Simulation summary

According to r2SCAN+rVV10, rhombohedral Cu₃AlP₂ (R-3m, No. 166) has a net magnetic moment μ of 0.00 μB per atom. According to r2SCAN, rhombohedral PtCo₃Ga₄ (R3, No. 146) (moments aligned ferromagnetically) has a net magnetic moment μ of 0.37 μB per atom. At the r2SCAN+U level, hexagonal BaW₆O₁₈ (P6mm, No. 183) shows a net magnetic moment μ of 0.02 μB per atom. At the r2SCAN level, tetragonal Zr₅In₄Al (P4/mmm, No. 123) shows a net magnetic moment μ of 0.00 μB per atom. According to LDA, tetragonal ZrTaCoSi₂ (I-4m2, No. 119) has a net magnetic moment μ of 0.25 μB per atom. At the r2SCAN level, Gd2V2O7 (Fd-3m) shows a net magnetic moment μ of 0.82 μB per atom. According to r2SCAN, K2NaGdF6 (Fm-3m) has a net magnetic moment μ of 0.70 μB per atom. At the r2SCAN+rVV10 level, orthorhombic Cd₂TeSe (Pmc2₁, No. 26) shows a net magnetic moment μ of 0.00 μB per atom.